Calculated properties

Within r2SCAN meta-GGA, ScAg<sub>2</sub>Sn (Pmmn) is found to have a real part of the dielectric constant at a wavelength of 633 nm of -1.6 and an imaginary relative permittivity (2nk) at 633 nm of 20.

Y<sub>3</sub>RuBr<sub>3</sub> (P2<sub>1</sub>/m) was studied in r2SCAN+rVV10, where its real part of the dielectric constant at a wavelength of 633 nm equals 10 and its imaginary relative permittivity (2nk) at 633 nm equals 6.5.

Zr<sub>4</sub>CSb<sub>2</sub>As (P-3m1) was studied in r2SCAN meta-GGA, where its real part of the dielectric constant at a wavelength of 633 nm equals 3.0 and its imaginary relative permittivity (2nk) at 633 nm equals 24.

WPd<sub>2</sub>Cu (R3m) was studied in r2SCAN meta-GGA, where its real part of the dielectric constant at a wavelength of 633 nm equals -5.2 and its imaginary relative permittivity (2nk) at 633 nm equals 22.

ScAu2Si (Cmcm) was studied in r2SCAN meta-GGA, where its real part of the dielectric constant at a wavelength of 633 nm equals 7.0 and its imaginary relative permittivity (2nk) at 633 nm equals 24.

Y<sub>6</sub>BiAs<sub>2</sub>S<sub>3</sub> (C2/m) was studied in r2SCAN meta-GGA, where its real part of the dielectric constant at a wavelength of 633 nm equals 4.1 and its imaginary relative permittivity (2nk) at 633 nm equals 4.0.

Within r2SCAN meta-GGA, Ba<sub>2</sub>Pd<sub>4</sub>InSn (P-3m1) is found to have a real part of the dielectric constant at a wavelength of 633 nm of -1.7 and an imaginary relative permittivity (2nk) at 633 nm of 6.8.

Nb<sub>10</sub>Ge<sub>6</sub>S (P-31m) was studied in r2SCAN meta-GGA, where its real part of the dielectric constant at a wavelength of 633 nm equals -3.9 and its imaginary relative permittivity (2nk) at 633 nm equals 22.

Within r2SCAN+rVV10, Ba2InBi2 (P4/mbm) is found to have a real part of the dielectric constant at a wavelength of 633 nm of 4.9 and an imaginary relative permittivity (2nk) at 633 nm of 14.

Within r2SCAN meta-GGA, Y<sub>2</sub>TaRu<sub>3</sub> (Cmmm) is found to have a real part of the dielectric constant at a wavelength of 633 nm of 2.3 and an imaginary relative permittivity (2nk) at 633 nm of 20.

La<sub>4</sub>InTe<sub>2</sub>Se (P2/m) was studied in r2SCAN+rVV10, where its real part of the dielectric constant at a wavelength of 633 nm equals 0.59 and its imaginary relative permittivity (2nk) at 633 nm equals 7.7.

Within r2SCAN meta-GGA, ZrNiAuAl (P-6m2) is found to have a real part of the dielectric constant at a wavelength of 633 nm of 15 and an imaginary relative permittivity (2nk) at 633 nm of 14.

Within r2SCAN meta-GGA, BaCuIn<sub>6</sub> (P4/mmm) is found to have a real part of the dielectric constant at a wavelength of 633 nm of -5.4 and an imaginary relative permittivity (2nk) at 633 nm of 26.

Within r2SCAN meta-GGA, HfMoSn<sub>4</sub> (I4/mcm) is found to have a real part of the dielectric constant at a wavelength of 633 nm of 3.1 and an imaginary relative permittivity (2nk) at 633 nm of 26.

Within r2SCAN meta-GGA, Mg<sub>2</sub>IrGa (P6<sub>3</sub>/mmc) is found to have a real part of the dielectric constant at a wavelength of 633 nm of 1.2 and an imaginary relative permittivity (2nk) at 633 nm of 14.

Within r2SCAN+rVV10, Hf<sub>2</sub>Te<sub>3</sub> (C2/m) is found to have a real part of the dielectric constant at a wavelength of 633 nm of 5.8 and an imaginary relative permittivity (2nk) at 633 nm of 11.